Calculations on hexagonal V2GaC (space group P6_3/mmc) with r²SCAN yield a shear modulus G of 132 GPa and an elastic modulus (E) of 321 GPa.

With r2SCAN+rVV10, we obtain for tetragonal C9H8N4 (space group P4_2/n) a shear modulus G of 4.3 GPa, an elastic modulus (E) of 11.3 GPa, a Poisson's ratio of 0.33, a density ρ of 1.29 g/cm^3, a B of 10.9 GPa and a universal elastic anisotropy index of 2.3.

With r²SCAN, we obtain for hexagonal NbRh3 (space group P6_3/mmc) a shear modulus G of 139 GPa, an elastic modulus (E) of 356 GPa, a Poisson's ratio of 0.28, a density ρ of 11.5 g/cm^3, a B of 274 GPa and a universal elastic anisotropy index of 0.10.

With r²SCAN, we obtain for YTaFe4 (space group F-43m) a shear modulus G of 73.4 GPa, an elastic modulus (E) of 185 GPa, a Poisson's ratio of 0.26, a density ρ of 9.11 g/cm^3, a B of 131 GPa and a universal elastic anisotropy index of 0.10.

Calculations on trigonal HfZr2Se6 (space group P-3m1) with r²SCAN yield a shear modulus G of 18 GPa and an elastic modulus (E) of 44 GPa.

Calculations on triclinic Re2P5 (space group P-1) with r²SCAN yield a shear modulus G of 125 GPa, an elastic modulus (E) of 302 GPa, a Poisson's ratio of 0.21, a density ρ of 7.98 g/cm^3, a B of 174 GPa and a universal elastic anisotropy index of 0.25.

Calculations on α-rubidium telluride with r2SCAN+rVV10 yield a shear modulus G of 5.6 GPa, an elastic modulus (E) of 14.7 GPa, a Poisson's ratio of 0.31, a density ρ of 3.68 g/cm^3, a B of 12.3 GPa and a universal elastic anisotropy index of 0.74. Experiment gives Rb2Te (phase not stated) a density of 3.62 g/cm³ (pycnometric).

With r2SCAN+rVV10, we obtain for triclinic Te2O3F2 (space group P-1) a shear modulus G of 24.8 GPa, an elastic modulus (E) of 59.8 GPa, a Poisson's ratio of 0.21, a density ρ of 5.71 g/cm^3, a B of 33.2 GPa and a universal elastic anisotropy index of 0.85.